DFT (r2SCAN) predicts that Sr2Mn2OSe2F2 (I4/mmm, tetragonal) has a rate of change of the band gap with pressure of -50.4 meV/GPa, a calculated derivative of the band gap with respect to ln V of 3.29 eV, a calculated logarithmic volume derivative of the minimum direct bandgap of 2.79 eV, a volume dependence of the magnetic moment, ∂ln m/∂ln V of 0.13 and a bulk modulus of 65.3 GPa.
DFT (r2SCAN) predicts that AgAlTi2O6 (C2/m, monoclinic) has a total magnetic moment per atom of 0.00 μB per atom.
r²SCAN+U predicts that Rb2Ni2PoO6 (C2/m, monoclinic) has a nearest-neighbour Po–O distance of 2.07 Å, a nearest-neighbour Ni–O distance of 2.11 Å and a nearest-neighbour Rb–O distance of 2.79 Å.
DFT (r2SCAN) predicts that a (100)-oriented surface of verbeekite (palladium diselenide) (Se-terminated, with Pd beneath, from the bulk band edges) has a surface electron affinity of 5.60 eV. When PdSe2 (Pbca) is measured, the surface electron affinity is 4.35 eV (nanostructure, 10.5 nm thick nanosheet).